DFT results

| compound | space group | system | functional | result |
|---|---|---|---|---|
| Ag₂Au₂Ti₇Zr | #107 | - | BEEF-vdW | average DOS within approximately ±0.4 eV of the Fermi level 0.834 states/eV per atom |
| Se₈TaZr₃ | - | two-dimensional crystal | GFN1-xTB (tight binding) | average DOS within approximately ±0.4 eV of the Fermi level 0.579 states/eV per atom |
| Hf₃NZn₃ | #227 | Ga_{Zn} (12-fold site), 1 in 12 | r²SCAN | average DOS within approximately ±0.4 eV of the Fermi level 0.541 states/eV per atom |
| MnCoNi2 | P4/mmm | - | rSCAN | average DOS within approximately ±0.4 eV of the Fermi level 0.734 states/eV per atom; spin polarization near EF -34.67 %; highest spin moment of any atom 3.421 μ_B |